According to rigid-ion Morse (force field), Zr2GeSiO8 in #35 has a unit cell volume of 258.8 Å³, a number of formula units Z of 2 and a volume per atom of 10.78 Å³.
According to PET-OMat-S (machine-learned potential), HgPbSe in #129 has a unit cell volume of 186.6 Å³, a number of atoms in the cell of 6 and a volume per atom of 31.09 Å³.
According to r²SCAN, TiVZn4 in #123 has a conventional cell volume (6 atoms) of 84.31 Å³.
According to PBE, Mg2Zn6S6SeTe in #8 has a unit cell volume of 732.2 Å³ and a number of formula units Z of 2.
According to r²SCAN, Si5C in #119 has a cell volume V (Z = 2) of 197.8 Å³ and a volume per atom of 16.48 Å³.
At the r²SCAN level, Sc3Al in P63/mmc shows a conventional cell volume of 174.5 Å³ and a number of formula units Z of 2.
According to r²SCAN+SOC, RhPtGe in #216 has a cell volume (Z = 4) of 190.2 Å³ and a volume per atom of 15.85 Å³.
According to r²SCAN, vanadium(II) oxide in #129 has a volume of the unit cell of 35.37 Å³, a number of atoms in the cell of 4 and a volume per atom of 8.842 Å³.
At the GFN1-xTB (tight binding) level, alpha-elemental tin in #227 shows a cell volume of 275.5 Å³ and a number of atoms in the cell of 8.
At the LDA level, stannic fluoride in #139 shows a unit cell volume (10 atoms) of 121.6 Å³.
At the MACE-MPA-0 (machine-learned potential) level, Y2Ni2BiSb in #160 shows a unit cell volume (hexagonal axes) of 400.8 Å³ and a number of atoms in the cell of 18.
According to r²SCAN+U, orthorhombic sodium manganese(III) oxide has a cell volume of 86.72 Å³ and a number of formula units Z of 2.
At the PET-OMat-S (machine-learned potential) level, CoF3 in R-3c (remark: not the ground state) shows a volume of the unit cell (hexagonal axes) of 299.6 Å³ and a number of atoms in the cell of 24.
According to PBEsol, Al3PBiSb in #156 has a conventional cell volume of 322.6 Å³ and a number of atoms in the cell of 12.
According to optB88-vdW, Ag2Zn in I4/mmm has a unit-cell volume of 102.8 Å³, a number of atoms in the cell of 6 and a volume per atom of 17.13 Å³.
According to r²SCAN, CaPtAsN in #129 has a conventional cell volume (Z = 2) of 135.8 Å³.